Computed values

r2SCAN+U run on MnZr2TaO8 [C2/m] finished: Mn root mean square displacement (1D RMSD) at 0 K = 0.039 Å, Zr root mean square displacement (1D RMSD) at 0 K = 0.035 Å, Ta root mean square displacement (1D RMSD) at 0 K = 0.028 Å, O root mean square displacement (1D RMSD) at 0 K = 0.056 Å
r2SCAN+rVV10 run on CaLa2Se3 [P-3m1] finished: single-crystal elastic constant C11 = 109 GPa, single-crystal elastic constant C12 = 35.2 GPa, single-crystal elastic constant C13 = 50.9 GPa, single-crystal elastic constant C33 = 97.0 GPa, single-crystal elastic constant C44 = 54.5 GPa, single-crystal elastic constant C14 = 21.5 GPa
DFT-HSE06 run on m-HfO2, scandium-barium pair (Sc_Hf–Ba_Hf) (remark: the host may rearrange around Ba_Hf–Sc_Hf(0); the host may rearrange around Ba_Hf–Sc_Hf(-1)) finished: acceptor ionization energy (0/−1) = 0.83 eV, (0/−1) level's depth below the conduction band minimum = 4.85 eV
DFT-r2SCAN run on PuSi [Pnma] finished: mean density of states in a window of roughly ±0.4 eV centred on EF = 1.142 states/eV per atom, spin polarisation near the Fermi level = 69.47 %, largest local magnetic moment (spin contribution) = 5.364 Bohr magnetons
r2SCAN+U run on Fe5Sb(PO4)6 [P1] finished: cell volume per atom = 12.3 Å^3/atom
DFT-r2SCAN run on Ca4RhAu [P4/mmm] finished: visible light transmittance of a 10 nm film = 40 %, width of the hyperbolic region = 0.00 eV, average interband contribution to Im(ε) in the 800–2500 nm range = 29
HSE06 + spin-orbit coupling run on SrCa3Sn2 [Pmc21], electrons finished: max. power factor/τ (Seebeck magnitude ≥ 100 μV/K, T = 300 K) = 9.1 ×10¹⁰ W/(m K² s)
r2SCAN+rVV10 run on BaSn3As3 [R-3] finished: DOS at EF with SOC = 0.13 per eV per atom
DFT-r2SCAN run on Ba4InGe3 [Pmm2] finished: m(In) = 0.06 Bohr magnetons
DFT-r2SCAN run on Ti4Ru7Ge6 [Im-3m] finished: cell volume per atom = 14.8 Å^3/atom
r2SCAN+rVV10 run on Ba2Ag3AuSb4 [P-4m2] finished: unscreened free-electron (Drude) plasma energy = 4.23 eV, smallest principal Drude plasma energy ħω_p = 2.15 eV, energy of the lowest plasmon mode = 11.36 eV, total solar absorptance of an opaque surface = 49 %, visible light transmittance of a 10 nm film = 30 %, width of the hyperbolic region = 0.26 eV
HSE06 on a learned potential's paths run on Ruddlesden–Popper Sr3Ti2O7 [I4/mmm], vacancy-mediated oxygen self-diffusion, ion charge: -2, path: the easiest finished: migration barrier Em = 0.86 eV